Simulation summary

With r2SCAN, we obtain for MgLaSn (I4/mmm) a volume of the unit cell of 347.8 Å³ and a number of formula units Z of 4.

Calculations on cubic cadmium selenide (F-43m) with PBEsol yield a volume of the unit cell (8 atoms) of 225.9 Å³.

Calculations on RbGa2Ge (I4/mmm) with r2SCAN+rVV10 yield a volume of the unit cell of 518.2 Å³, a number of atoms in the cell of 16 and a volume per atom of 32.39 Å³.

Calculations on YMg4Cu2 (P42/mnm) with r2SCAN yield a volume of the unit cell of 283.1 Å³ and a number of formula units Z of 2.